- Ru₃AuAl₄ (Pmmm, #47): r2SCAN interband ε2 (3 eV) 11, interband ε2 (5 eV) 6.6